crystal  space group  functional  net magnetic moment [μB/formula unit]
Ca₂Pt₂Tl  Immm  r²SCAN  0.00